Calculated properties

TiRh3 in P63/mmc by r²SCAN+SOC → unit cell volume 111.9 Å³, number of atoms in the cell 8
Ni2TeSe6 in P-31m by AM05 → unit-cell volume 177.5 Å³, number of atoms in the cell 9, volume per atom 19.73 Å³
MgZrPd2 in I4/mmm by BEEF-vdW → cell volume 143.4 Å³, number of formula units Z 2
SrPtGe3 in I4mm by DFT-r2SCAN → unit-cell volume 205.9 Å³, number of formula units Z 2
Pd2AgGa in I4/mmm by DFT-PBEsol → unit-cell volume 118.8 Å³, number of formula units Z 2
RuSeS in P213 by DFT-r2SCAN → unit cell volume 195.4 Å³, number of atoms in the cell 12, volume per atom 16.28 Å³
CaBr4 in P-1 by DFT-r2SCAN → cell volume V (10 atoms) 319.7 Å³
CuInCl4 in R-3m by DFT-PBEsol → unit cell volume (hexagonal axes) 396.0 Å³, number of formula units Z 3
NbTaCo6 in P4/mmm by DFT-PBEsol → cell volume 92.82 Å³, number of atoms in the cell 8
KAcTe2 in P63/mmc by r²SCAN+D4+SOC → volume of the conventional unit cell 331.5 Å³, number of atoms in the cell 8, volume per atom 41.43 Å³
HgGeN2 in P-6m2 by PBE+D3(BJ) → unit cell volume 64.90 Å³, number of formula units Z 1
Li7Pb2 in Cmmm by PET-OMAD-S (machine-learned potential) → unit-cell volume (36 atoms) 651.0 Å³
CuAlBr4 (copper(I) tetrabromoaluminate) in P-42c by r²SCAN+rVV10 → cell volume (12 atoms) 333.6 Å³
AgGaAl5 in P4/mmm by N12 → cell volume 120.5 Å³, number of formula units Z 1
NaSrZnBi in Imm2 by PET-OMat-S (machine-learned potential) → cell volume 243.3 Å³, number of atoms in the cell 8, volume per atom 30.42 Å³
Bi3As2Se2 in P-1 by DFT-r2SCAN → cell volume V (Z = 1) 205.8 Å³, volume per atom 29.40 Å³